First-principles data

Th3GeC2 (P6_3/mmc, #194), wavelength: 633, thickness: 10; PBEsol, for the best-conducting or the mean polarisation (remark: above a zero of ε1 at 1.18 eV that is too damped to count); energy of the lowest plasmon for the best-conducting or the mean polarisation 14.59 eV
Ba2SrV2O8 (R3m, #160); r2SCAN+rVV10; bulk modulus 87 GPa
Li2CuTaO4 (C2/m); DFT (r2SCAN); volume 10.4 Å³/atom
CsBaBi (Pnma, #62); DFT-PBE; density 5.13 g/cm³; energy above competing phases -39 meV/atom; cohesive energy 2.44 eV/atom
CaBeSi (P6_3/mmc, #194); DFT-PBE; magnetic moment 0.00 μB/atom
Ca(OH)Cl (P6_3mc, #186); optB86b-vdW; density 2.45 g/cm³; energy above competing phases -60 meV/atom
Ba3Al2Ge3 (Fdd2); DFT (r2SCAN); density 4.41 g/cm³; energy above competing phases 61 meV/atom; cohesive energy 3.66 eV/atom; states at Fermi level 0.13 per eV per atom
Pt2CdZn (P4/mmm, #123); DFT (r2SCAN); density 15.17 g/cm³; energy above competing phases -6 meV/atom; cohesive energy 4.00 eV/atom; states at Fermi level 0.23 per eV per atom